## FePd2Pt5 (I4/mmm, No. 139)
DFT (r2SCAN) results
volume of the conventional unit cell (Z = 2): 238.4 Å³

## Pd3Pt2Ni3 (R3m)
EAM (force field) results
unit cell volume (hexagonal axes, 24 atoms): 321.4 Å³

## InRhTiO5 (P1, No. 1)
DFT (r2SCAN) results
unit cell volume (Z = 2): 176.2 Å³

## La2Mg2Te5 (P-4m2, No. 115)
r2SCAN+rVV10 results
unit cell volume (9 atoms): 312.2 Å³
volume per atom: 34.69 Å³

## LaFeSi3 (Fmm2, No. 42)
DFT (r2SCAN) results
unit cell volume: 339.1 Å³
number of formula units Z: 4
volume per atom: 16.95 Å³

## Ba2SrAg (P4/mmm)
PET-MAD-S 1.6 (machine-learned potential) results
cell volume: 186.0 Å³
number of formula units Z: 1

## alpha-WCl6
PET-OMat (a learned potential that was trained on PBE), at its own relaxed structure and not DFT's results
cell volume (hexagonal axes, Z = 3): 711.5 Å³
volume per atom: 33.88 Å³

## Sc3SiTe2 (I4/mmm, No. 139)
DFT (r2SCAN) results
unit cell volume (Z = 2): 289.3 Å³

## LaTh2Si6 (I41/amd, No. 141)
DFT (r2SCAN) results
cell volume V: 752.0 Å³
number of formula units Z: 4

## LiRhS2 (P-3m1, No. 164)
PET-MAD-S 1.6+D3(BJ) (machine-learned potential) results
cell volume (Z = 1): 61.25 Å³

## Hf4MoN3 (P63/mmc)
DFT (PBEsol) results
volume of the unit cell (Z = 2): 212.1 Å³

## ZnMoN2 (R3m, No. 160)
DFT (r2SCAN) results
unit cell volume (hexagonal axes): 126.0 Å³
number of atoms in the cell: 12
volume per atom: 10.50 Å³

## BaFeO3 (P-3m1, No. 164)
r2SCAN+U results
unit cell volume: 384.6 Å³
number of atoms in the cell: 30

## Mo5Ir (Cmmm)
hybrid DFT (HSE06) results
unit cell volume (Z = 2): 183.1 Å³
volume per atom: 15.26 Å³

## SrZnF4 (P4/mmm, No. 123)
DFT (PBE) results
unit cell volume: 82.88 Å³
number of formula units Z: 1

## IrBe2B2 (I4/mmm, No. 139)
DFT (PBE) results
cell volume V (Z = 2): 84.80 Å³

## Na2ThS3 (R-3, No. 148)
HSEsol results
cell volume (hexagonal axes, Z = 6): 878.8 Å³
volume per atom: 24.41 Å³

## AgInTe2 (I-42d)
r2SCAN+rVV10 results
cell volume: 536.3 Å³
number of atoms in the cell: 16

## Zn2SiO4 (I-42d, No. 122)
hybrid DFT (HSE06) results
volume of the conventional unit cell: 319.8 Å³
number of atoms in the cell: 28
volume per atom: 11.42 Å³

## CoFe (Pm-3m)
DFT (r2SCAN) results
unit cell volume (Z = 1): 22.89 Å³

## CsSnVBr6 (P312)
r2SCAN+U+rVV10 results
cell volume V: 341.4 Å³
number of atoms in the cell: 9
volume per atom: 37.93 Å³

## Ag2Ge4O9 (Pca21)
hybrid DFT (HSE06) results
conventional cell volume (Z = 4): 755.6 Å³

## RbLaS2 (R-3m)
DFT (PBEsol) results
cell volume (hexagonal axes): 356.8 Å³
number of atoms in the cell: 12

## NbTi2Ru3 (P4/mmm)
hybrid DFT (HSE06) results
volume of the unit cell: 87.90 Å³
number of formula units Z: 1
volume per atom: 14.65 Å³